Calculated properties

Within N12-SX, the neutral hydrogen self-interstitial in ScAgH4Cr2O10 [P-1] (36 atoms per supercell) (remark: doubtful: differences from other cells or methods may come from unequal k-meshes, smearings or other settings) is found to have a largest atomic spin magnetic moment of 0.854 Bohr magnetons. CoTiRhSe4 [Cm] was studied in HSE, where its largest atomic spin magnetic moment equals 1.861 Bohr magnetons. La2FeCoO6 [R-3] ([0001] axis strained uniaxially by -0.75%) was studied in r2SCAN+SOC, where its largest atomic spin magnetic moment equals 3.934 Bohr magnetons and its largest single-atom μ_orb (magnitude) equals 0.017 Bohr magnetons. Within DFT-LDA, Cd2Mn3O8 [C2/m] (remark: not the ground state) is found to have a largest atomic spin magnetic moment of 2.958 Bohr magnetons. Within r²SCAN, Pb2Mn2S3Te [Pm] (remark: not the ground state) is found to have a largest atomic spin magnetic moment of 4.391 Bohr magnetons.